Computed values

r2SCAN+rVV10 predicts that rhombohedral MnTa₄S₁₀ (R3m, rhombohedral) has an energy above hull of 48 meV/atom, a cohesive energy of 5.60 eV/atom, a states at Fermi level of 0.48 per eV per atom, an unenhanced Sommerfeld coefficient of 17.1 mJ/(mol K²), a density of 6.32 g/cm³ and a formation energy with spin-orbit coupling of -1.090 eV/atom.
DFT (r2SCAN) predicts that pyrite-type MgSe₂ (Pa-3, cubic) has a lowest optical phonon at the zone centre (negative if imaginary) of 82.43 cm⁻¹, a mean linear thermal expansion coefficient at 300 K of 12.58 10⁻⁶/K, a mean Grüneisen parameter at 300 K of 1.218, a heat capacity at constant pressure at 300 K of 71.07 J/(mol K) and an entropy at 298.15 K of 99.69 J/(mol K).
a learned potential, harmonic, on a structure that the potential relaxed and DFT didn't predicts that RbKAl2Ta2O6F6 (Imm2) (element: K) has a ratio of the lowest phonon gap's upper edge to its lower (1 if there is no gap) by a learned potential of 1.09, a zero-point energy by a learned potential of 65.1 meV per atom, a vibrational entropy at 298 K by a learned potential of 414 J/(mol K), a mean frequency of K's vibrations by a learned potential of 63 cm⁻¹ and a root-mean-square displacement of K along one axis at 298 K by a learned potential of 0.317 Å.
DFT (r2SCAN) gives monoclinic CaCuZn₁₁ (C2/m, monoclinic) an energy above hull of 43 meV/atom, a cohesive energy of 1.87 eV/atom, a states at Fermi level of 0.33 per eV per atom, an unenhanced Sommerfeld coefficient of 10.3 mJ/(mol K²) and a density of 6.97 g/cm³.
DFT (r2SCAN) gives monoclinic Ti₅TaC₄ (C2/m, monoclinic) an energy above hull of 67 meV/atom, a cohesive energy of 7.01 eV/atom, a states at Fermi level of 0.40 per eV per atom, an unenhanced Sommerfeld coefficient of 9.4 mJ/(mol K²), a density of 6.34 g/cm³ and a formation energy with spin-orbit coupling of -0.822 eV/atom.
DFT (r2SCAN) gives orthorhombic MnGeN₂ (manganese germanium nitride) (Pna2₁, orthorhombic) a vibrational entropy (50 K) of 3.2 J/(mol K), a vibrational entropy (100 K) of 16.0 J/(mol K), a vibrational entropy (200 K) of 44.8 J/(mol K), a vibrational entropy (298 K) of 70.4 J/(mol K), a vibrational entropy (600 K) of 128.0 J/(mol K) and a vibrational entropy (1000 K) of 176.0 J/(mol K).
DFT (r2SCAN) predicts that tetragonal Mg₅NiPt₄ (P4/mmm, tetragonal) has an energy above hull of 33 meV/atom, a cohesive energy of 4.34 eV/atom, a states at Fermi level of 0.22 per eV per atom, an unenhanced Sommerfeld coefficient of 5.2 mJ/(mol K²), a density of 10.56 g/cm³ and a formation energy with spin-orbit coupling of -0.713 eV/atom.
DFT (r2SCAN) predicts that Ca3NiGa3Si2 (P-62m) has an energy above hull of 138 meV/atom, a cohesive energy of 3.68 eV/atom, a states at Fermi level of 0.29 per eV per atom, an unenhanced Sommerfeld coefficient of 6.03 mJ/(mol K²) and a density of 4.26 g/cm³.
DFT (r2SCAN) gives tetragonal HoFe₂Si₂ (I4/mmm, tetragonal) an energy above hull of 0.0 meV/atom, a states at Fermi level of 0.28 per eV per atom, an unenhanced Sommerfeld coefficient of 3.25 mJ/(mol K²), a density of 7.18 g/cm³ and a net moment without 4f moments of 5 μB per formula unit.
DFT (r2SCAN) predicts that amorphous B₃₈Mo₆₂ (remark: a learned potential made the glass) has a vibrational entropy at 300 K of 2.69 k_B per atom and a zero-point energy of 59.0 meV/atom.
DFT (r2SCAN) predicts that orthorhombic Ca₃In₁₁ (Immm, orthorhombic) has a cohesive energy of 2.68 eV/atom, a states at Fermi level of 0.35 per eV per atom, an unenhanced Sommerfeld coefficient of 11.6 mJ/(mol K²) and a density of 6.06 g/cm³.
DFT (r2SCAN) predicts that VNi6Al (P4/mmm) has an energy above hull of 0.0 meV/atom, a cohesive energy of 4.87 eV/atom, a states at Fermi level of 0.15 per eV per atom, an unenhanced Sommerfeld coefficient of 2.80 mJ/(mol K²) and a density of 8.21 g/cm³.
PET-OMAD-S (machine-learned potential) gives monoclinic AuGaS₂ (Cc, monoclinic) a lowest optical phonon at the zone centre (negative if imaginary) of 57.59 cm⁻¹, a mean linear thermal expansion coefficient at 300 K of 13.45 10⁻⁶/K, a mean Grüneisen parameter at 300 K of 0.661, a heat capacity at constant pressure at 300 K of 91.32 J/(mol K) and an entropy at 298.15 K of 138.52 J/(mol K).
DFT (r2SCAN) predicts that tetragonal Co₂ZnAl (P4/mmm, tetragonal) has an energy above hull of 88 meV/atom, a cohesive energy of 3.84 eV/atom, a states at Fermi level of 0.44 per eV per atom, an unenhanced Sommerfeld coefficient of 4.16 mJ/(mol K²) and a density of 7.57 g/cm³.
r2SCAN+U gives orthorhombic Ba₃CoRu₂O₉ (Cmcm, orthorhombic) a vibrational entropy (50 K) of 30 J/(mol K), a vibrational entropy (100 K) of 104 J/(mol K), a vibrational entropy (200 K) of 244 J/(mol K), a vibrational entropy (298 K) of 357 J/(mol K), a vibrational entropy (600 K) of 590 J/(mol K) and a vibrational entropy (1000 K) of 774 J/(mol K).
DFT (r2SCAN) predicts that Zr2TiNi3PdAs4 (Pm) has an energy above hull of 43 meV/atom, a cohesive energy of 4.97 eV/atom, a states at Fermi level of 0.15 per eV per atom, an unenhanced Sommerfeld coefficient of 4.0 mJ/(mol K²) and a density of 7.66 g/cm³.